r2SCAN meta-GGA gives AgZnGa2 [C2/c] a mean Ag Bader volume of 19.1 Å^3, a mean Zn Bader volume of 14.6 Å^3 and a mean Ga Bader volume of 16.9 Å^3. r2SCAN meta-GGA predicts that LaRu2Ge2B [P4/mmm] has an enthalpy of formation of -0.60 eV atom⁻¹. r2SCAN+rVV10 predicts that Zr2NbGe2 [P4/mbm] has a V/N of 18.4 Å³/atom. r2SCAN meta-GGA gives Ca3Zn3Te2O12 [Ia-3d] an energy above the ground-state hull of 0.0 meV/atom, a cohesive energy (E_coh) of 4.57 eV atom⁻¹, a crystal density of 5.10 g/cc and a DFT+SOC formation energy of -2.098 eV atom⁻¹.